Simulation summary

Within PBEsol, B2 MgLa (-2% uniaxial deformation along [001]) is found to have a density of states within about 0.2 eV of the Fermi energy of 0.986 states/eV per atom, a ⟨v$_F$⟩ of 3.728 10⁵ m/s, a direction-averaged Drude plasma frequency of 3.860 eV, an intraband plasma frequency ω$_p$ (E ∥ ab) of 3.887 eV, a c-axis unscreened plasma energy of 3.805 eV and an orientation-averaged ρλ product of 14.16 10⁻¹⁶ Ω m².
Within HSE06, Mg$_2$AsN$_3$ [Cmc2$_1$, No. 36] is found to have a calculated minimum direct band gap of 2.58 eV and a D$_{calc}$ of 3.83 g/cm3.